With r2SCAN+rVV10 and r2SCAN, we obtain for the bismuth indium selenide BiIn2Se4 in P4/nnc, tetragonal a Fröhlich polaron constant α of conduction electrons of 1.03, a polaron binding energy for electrons of 21 meV, a polaron mass for electrons of 0.38 m₀, a hole polaron coupling constant (Froehlich alpha) of 2.15 and a polaron binding energy for holes of 44 meV.
With DFT (r2SCAN), we obtain for alpha-Ca3Al2N4 a Fröhlich polaron constant α of conduction electrons of 1.26, a polaron binding energy for electrons of 82 meV, a polaron mass for electrons of 0.52 m₀ and a mean polar LO phonon energy of 64 meV.
Calculations on tetragonal Ru2Si3 with DFT (r2SCAN) yield a Fröhlich polaron constant α of conduction electrons of 1.05, a polaron binding energy for electrons of 35 meV, a polaron mass for electrons of 1.7 m₀, a hole polaron coupling constant (Froehlich alpha) of 0.570, a polaron binding energy for holes of 19 meV and an effective mass of the hole polaron of 0.44 m₀.
With r2SCAN+rVV10 and r2SCAN, we obtain for the rubidium indium telluride RbInTe2 in I4/mcm, tetragonal a Fröhlich polaron constant α of conduction electrons of 0.759, a polaron binding energy for electrons of 14 meV, a polaron mass for electrons of 0.35 m₀, a hole polaron coupling constant (Froehlich alpha) of 1.24, a polaron binding energy for holes of 23 meV and an effective mass of the hole polaron of 0.94 m₀.
Calculations on Mg3BN3 in P4/mmm, tetragonal with DFT (r2SCAN) yield a Fröhlich polaron constant α of conduction electrons of 1.14, a polaron binding energy for electrons of 78 meV, a polaron mass for electrons of 0.39 m₀ and a mean polar LO phonon energy of 68 meV.
With DFT (r2SCAN), we obtain for the bismuth vanadium oxide Bi4V2O11 in P-1, triclinic a Fröhlich polaron constant α of conduction electrons of 2.88, a polaron binding energy for electrons of 148 meV, a polaron mass for electrons of 2.0 m₀, a hole polaron coupling constant (Froehlich alpha) of 4.67, a polaron binding energy for holes of 248 meV and a mean polar LO phonon energy of 50 meV.
Calculations on calcite-type ScBO3 with DFT (r2SCAN) yield a Fröhlich polaron constant α of conduction electrons of 3.34, a polaron binding energy for electrons of 288 meV, a polaron mass for electrons of 3.3 m₀, a hole polaron coupling constant (Froehlich alpha) of 4.74, a polaron binding energy for holes of 418 meV and a mean polar LO phonon energy of 82 meV.
Calculations on GaAs3O9 in Cc, monoclinic with DFT (r2SCAN) yield a Fröhlich polaron constant α of conduction electrons of 1.91, a polaron binding energy for electrons of 127 meV, a polaron mass for electrons of 0.69 m₀, a hole polaron coupling constant (Froehlich alpha) of 6.16 and a mean polar LO phonon energy of 65 meV.
Calculations on CuAlSeS in Cc with DFT (r2SCAN) yield a Fröhlich polaron constant α of conduction electrons of 0.278, a polaron binding energy for electrons of 13 meV, a polaron mass for electrons of 0.21 m₀, a hole polaron coupling constant (Froehlich alpha) of 0.581, a polaron binding energy for holes of 27 meV and a mean polar LO phonon energy of 47 meV.
Calculations on ordered inverse spinel MgGa2O4 in P4122, tetragonal with DFT (r2SCAN) yield a Fröhlich polaron constant α of conduction electrons of 1.25, a polaron binding energy for electrons of 105 meV, a polaron mass for electrons of 0.38 m₀, a hole polaron coupling constant (Froehlich alpha) of 3.23 and a polaron binding energy for holes of 279 meV.
With DFT (r2SCAN), we obtain for CaPdF6 in P-31c a Fröhlich polaron constant α of conduction electrons of 8.42, a hole polaron coupling constant (Froehlich alpha) of 8.58 and a mean polar LO phonon energy of 50 meV.
With DFT (r2SCAN), we obtain for AgBS2 in I-42d, tetragonal a Fröhlich polaron constant α of conduction electrons of 0.412, a polaron binding energy for electrons of 18 meV, a polaron mass for electrons of 0.40 m₀ and a mean polar LO phonon energy of 43 meV.